formula & symmetry & method & result \\
\hline
rhombohedral InS & R-3m, no. 166 & HSE06+D3 & unit cell volume (hexagonal axes, 12 atoms) 324.7 Å³; volume per atom 27.05 Å³ \\
monoclinic Cu2CdGeSSe3 & Cm, no. 8 & DFT-HSE06 & cell volume V 360.3 Å³; number of formula units Z 2; volume per atom 22.52 Å³ \\
NiS & P42/mmc & DFT (LDA) & volume of the conventional unit cell (Z = 2) 59.22 Å³ \\
tetragonal CsHI2 & I4/mcm, no. 140 & rev-vdW-DF2 & cell volume V (Z = 4) 652.6 Å³ \\